{"compound": "Zr4V4SiGe3", "space_group": "No. 107", "method": "HSE06", "formation energy [eV per atom]": -0.8}
{"compound": "Li3Y2BiSe6", "space_group": "No. 12", "method": "r2SCAN", "formation energy [eV per atom]": -1.6}